r2SCAN+rVV10 predicts that AgY3 (space group #62) has a volume of 28.7 A^3/atom. DFT-r2SCAN gives TcTeS (space group F-43m) an electric field gradient V_zz at S of -8.29 ×10²¹ V/m², a η of the EFG at S of 0.00, a modulus of the sulfur nuclear quadrupole coupling e²Qq/h of 13.9 MHz and a S NQR frequency ν_NQR (highest line) of 6.96 MHz. DFT-r2SCAN predicts that Ho3Pd4Ge4 (space group Immm) has a formation energy per atom of -0.96 eV atom⁻¹. r2SCAN+U gives NbCoAcO6 (space group #5) a net magnetization of 0.00 μB/atom. r2SCAN+rVV10 predicts that CrCu2Cs2Te4 (space group #12) has a DOS at the Fermi level (SOC included) of 0.31 per eV per atom. DFT-HSE06 predicts that yttrium sesquitelluride (space group #70) has a computed band gap of 1.17 eV. DFT-r2SCAN gives Zr5Al3N (space group P63/mcm) a volume of 18.4 A^3/atom. r2SCAN+rVV10 gives Cd2TeS (space group #160) a phonon cutoff frequency of 288 cm-1, a highest zone-centre LO frequency of 288 cm-1, a first moment of the normalized phonon density of states of 133 cm-1, a θ_D (from mean phonon frequency) of 255 K, a width of the largest phonon bandgap of 38 cm-1 and a zero-point energy of 24.7 meV per atom. PBEsol+DMFT predicts that Ga5CoHf (space group #123) has a largest long-lived d-shell local moment in the paramagnetic state of 0.084 μB, a max. d-shell μ_inst of 1.336 μB and a mass enhancement m*/m of 1.094. DFT-r2SCAN predicts that LuAsO4 (space group I41/amd) has a computed a_V (lowest direct gap) of -6.02 eV and a bulk modulus of 148 GPa. DFT-r2SCAN predicts that a (11-22)-oriented Pb3Y5 surface (space group #193) has a surface energy γ of 1.00 J m-2. DFT-r2SCAN gives Zn2NiHf (space group #63) a shortest Ni–Zn bond length of 2.42 Å and a shortest Hf–Ni bond length of 2.58 Å.